{"compound": "wurtzite ZnO", "space_group": "P63mc", "system": "Mg on Zn's site", "method": "HSE", "magnetic moment (q = 0) [Bohr magnetons]": 0}